First-principles data

1. CaCdF4 in P4/mmm: PET-OMAD-S (machine-learned potential) unit cell volume 79.03 Å³, number of formula units Z 1, volume per atom 13.17 Å³
2. CdZnGe₂Bi₄ in #82: DFT-PBEsol cell volume 522.7 Å³, number of atoms in the cell 16, volume per atom 32.67 Å³
3. Zn5S4Te in R-3m: DFT (LDA) unit cell volume (hexagonal axes) 502.7 Å³, number of atoms in the cell 30
4. In2Ga4PSb5 in P3m1: DFT-r2SCAN volume of the conventional unit cell (Z = 1) 353.7 Å³